Simulation summary

r2SCAN gives In2 Pt2 Rh1 Zn1 Zr3 (Amm2) a bulk modulus of 143 GPa.
r2SCAN+rVV10 predicts that the hexagonal LaGa2 (0001)/wurtzite-stannite Cu2HgSiS4 (010) interface has a shortest distance across of 2.71 Å and an interface dipole of -1.53 eV.
r2SCAN predicts that Pt2 Y1 Zn2 (I4/mmm) has a states at the Fermi level of 0.40 per eV per atom.
r2SCAN+rVV10 with HSE06 band edges gives a gallium antisite on the indium site (GaIn) in Ag2 Ga1 In1 Se4 (I-4) (defect formation energy minimized over growth conditions) a formation energy with Fermi level in mid gap of 0.05 eV.